Crystal  Space group  System  Method  Remark  Result
Na$_2$Nb$_2$P$_6$O$_{21}$  P6$_3$/m  -  HSE06  -  calculated band-gap energy 4.34 eV
MoRh5  Cmmm  -  r2SCAN  -  plasma energy 5.55 eV; v$_F$,rms 4.66 ×10⁵ m/s; ρλ 8.08 ×10⁻¹⁶ Ω m²; minimum plasma energy ħω_p 4.78 eV; ω$_p$,max 6.19 eV; ρλ product along the best axis 6.56 ×10⁻¹⁶ Ω m²
Cr(SO4)F  C2/c  -  HSE06  -  optical birefringence at a wavelength of 193 nm based on the HSE06 electronic structure 0.164; index of refraction at λ = 193 nm (HSE06) 1.89
FeLa$_6$As$_2$  P$\bar{6}$2m  -  r2SCAN+rVV10  -  atomic volume 27.7 Å³ per atom
(11$\bar{2}$0) Sn$_2$Rh$_4$YCa surface  P$\bar{6}$m2  d$_{slab}$ = 4.4 Å  r2SCAN  -  avg. NN distance r$_{NN}$ 2.648 angstrom; film thickness (nucleus to nucleus) 2.724 angstrom; shortest interatomic distance 2.602 angstrom
NaGdSe2  R-3m  -  r2SCAN+rVV10  -  maximum sphere-projected spin moment 6.99 Bohr magnetons
Cr2GeC  R-3m  -  r2SCAN  -  plasma energy 3.23 eV; v$_F$,rms 3.00 ×10⁵ m/s; ρλ 15.9 ×10⁻¹⁶ Ω m²; minimum plasma energy ħω_p 1.10 eV; ω$_p$,max 3.88 eV; ρλ product along the best axis 11.1 ×10⁻¹⁶ Ω m²
Cu$_7$Pd$_3$  C2/m  -  r2SCAN  -  shortest Cu nearest-neighbour distance 2.547 angstrom; longest Cu–neighbour distance in the first coordination sphere 2.667 angstrom
Zn$_3$AuSr$_2$Ge$_4$  P$\bar{4}$m2  -  r2SCAN  -  electric field gradient V$_{zz}$ at Sr 0.98 ×10²¹ V/m²; EFG asymmetry parameter η at the Sr site 0.78; Sr NQCC (absolute value) 7.21 MHz; highest zero-field quadrupole resonance frequency of the Sr nuclei 1.14 MHz
(100) TiAl$_2$Ca$_3$O$_8$ surface  P2$_1$  terminated by half a plane of O, with 2 O beneath, from the bulk band edges  HSE06  -  surface electron affinity 2.36 eV
Rh5GaAl2  Pbam  -  r2SCAN  -  formation enthalpy -0.74 eV per atom
Sr3IrGa  Pmmn  -  r2SCAN  -  reflectivity at 450 nm 41 %; reflectivity at 550 nm 41 %; reflectivity at 633 nm 48 %; reflectivity at 650 nm 49 %
BaSrIr2N2  P-4m2  -  HSE06  -  calculated fundamental gap including spin–orbit effects 0.00 eV
SnZnLa$_2$O$_6$  P2$_1$/c  -  r2SCAN  -  atomic volume 13.1 Å³ per atom
TiRuRhGa  F-43m  at 300 K  r2SCAN  -  phonon thermal conductivity 25 W/m-K; lattice thermal conductivity without isotope scattering 28 W/m-K; lattice thermal conductivity including grain-boundary scattering (100 nm grains) 17 W/m-K; lattice component of thermal diffusivity 9.1 mm²/s; constant-volume heat capacity 2.75 MJ/(m³ K); heat-capacity-weighted anharmonic phonon linewidth as a percentage of frequency 0.30
AlCu$_3$  Pm$\bar{3}$n  -  r2SCAN  metallic, and in good metals electrons carry most of the heat  bulk modulus divided by modulus of rigidity 3.40; speed of longitudinal sound waves 5.26 km/s; transverse sound velocity 2.42 km/s; v$_m$ 2.72 km/s; Debye temperature (Θ$_D$) 352 K; theoretical minimum κ$_L$ 1.1 W/m-K
RuFeMg$_2$As$_2$  C2/m  -  r2SCAN  -  ρλ along the worst axis 57.5 ×10⁻¹⁶ Ω m²
AlPd$_4$Si  Pnma  -  r2SCAN  -  average partial charge on palladium by Bader partitioning -0.72 e; average partial charge on aluminum by Bader partitioning 1.89 e; average partial charge on silicon by Bader partitioning 0.98 e
CoCr$_2$  I4/mmm  neutral chromium-on-cobalt antisite (Cr$_\text{Co}$), supercell of 27 atoms, under cobalt-rich conditions  r2SCAN  -  formation energy E$_f$ 0.57 eV
(100) In$_5$P$_3$Sb$_2$ surface  C2  d$_{slab}$ = 19.4 Å  r2SCAN  -  γ$_{surf}$ 0.79 J/m^2
Fe$_8$MnZr$_3$  R3m  -  r2SCAN  -  spontaneous magnetization 1.28 T; spin polarisation P(E$_F$) -11 %
Ca4LaB3O10  Cm  at 10 GPa  GW (G0W0 from HSE06)  -  calculated minimum direct band gap 7.391 eV
ZnHgSe$_2$  I$\bar{4}$2d  -  Stillinger-Weber (force field)  -  atomic volume 25.3 Å³ per atom
cotunnite HfO2  Pnma  electrons  HSE06 + spin-orbit coupling  -  absolute Seebeck coefficient S(T = 600 K) at doping level N = 1e+18 cm⁻³ -568 uV/K; absolute Seebeck coefficient S(T = 600 K) at doping level N = 1e+19 cm⁻³ -370 uV/K; absolute Seebeck coefficient S(T = 600 K) at doping level N = 1e+20 cm⁻³ -182 uV/K; absolute Seebeck coefficient S(T = 600 K) at doping level N = 1e+21 cm⁻³ -50 uV/K